Computed values

According to DFT (r2SCAN), KZn₂(HPO₄)(PO₄) in No. 2 has a B0 of 45 GPa.
According to B3LYP, Na₃CuAgAuC₆ in No. 8 has a B0 of 39 GPa.
At the r2SCAN+U level, MgFeAlCr₃O₈ in No. 1 shows a B0 of 193 GPa.
According to r2SCAN+rVV10, Cu2ZnGe5P8 in I-4m2 has a B0 of 91 GPa.